Calculations on Gd4Mo4O11 [Pbam] with r2SCAN+U yield an electron effective mass of 4.10 m_e.
With DFT-r2SCAN, we obtain for Zn2(AsO4)(OH) [P-1] an electron effective mass of 0.37 m_e.
Calculations on Na2ScInCl6 [R3] with DFT-r2SCAN (remark: doubtful) yield an electron effective mass of 5.54 m_e.
Calculations on Ba4Ge3O10 [I4/mmm] with DFT-PBEsol yield an electron effective mass of 0.26 m_e.
With DFT-r2SCAN, we obtain for Ba2InGaO5 [Cmc21] an electron effective mass of 0.37 m_e.
Calculations on Y2HfS5 [Cmcm] with r2SCAN+rVV10 yield an electron effective mass of 0.66 m_e.
Calculations on Pm4SmN5 [I4] with DFT-r2SCAN yield an electron effective mass of 0.13 m_e.
Calculations on LaPdSb [F-43m] with r2SCAN+rVV10 yield an electron effective mass of 0.54 m_e.
Calculations on Co3FeO8 [Cc] with r2SCAN+U yield an electron effective mass of 4.90 m_e.
With DFT-r2SCAN, we obtain for SrMnSn [P4/nmm] an electron effective mass of 0.35 m_e.
Calculations on K2RhS2 [Immm] with DFT-r2SCAN yield an electron effective mass of 1.40 m_e.
With r2SCAN+rVV10, we obtain for TlCuHgS2 [P2/c] an electron effective mass of 0.25 m_e.